Computed values

formula  space group  functional  remark  result
ScAgV2O7  #5  DFT (r2SCAN)  -  unit cell volume (22 atoms) 302.1 Å³
cubic scandium oxide  #206  PBE+D3  -  cell volume V 949.6 Å³; number of atoms in the cell 80
Cd6S2Se3Te  #156  DFT-PBEsol  -  cell volume V 336.0 Å³; number of formula units Z 1
KYZr2O6  #123  MACE-MPA-0 (machine-learned potential)  -  cell volume (10 atoms) 142.5 Å³; volume per atom 14.25 Å³
Y2MgAl3  #166  DFT-PBEsol  -  unit cell volume (hexagonal axes) 1130 Å³; number of formula units Z 9; volume per atom 20.92 Å³
AgCuAuBr4  I-4  GFN1-xTB (tight binding)  doubtful: it relaxed to a cell whose proportions differ from the given one's by over 8%  unit cell volume 435.5 Å³; number of atoms in the cell 14
WMo3  C2/m  EAM (force field)  -  cell volume 252.1 Å³; number of formula units Z 4
CsAg2TaS4  I-42m  r2SCAN+rVV10  -  unit cell volume (Z = 2) 415.7 Å³